Within r2SCAN+rVV10, SrHf4Te8 (C2/m) is found to have a mean Bader basin volume (Sr) of 20.8 Å³, a mean Bader basin volume (Hf) of 15.2 Å³ and a mean Bader basin volume (Te) of 43.9 Å³.

the Ti-W-Ru compound Ti2WRu (P4/mmm, #123) was studied in r²SCAN, where its mean Bader basin volume (Ti) equals 9.5 Å³, its mean Bader basin volume (W) equals 21.4 Å³ and its mean Bader basin volume (Ru) equals 20.1 Å³.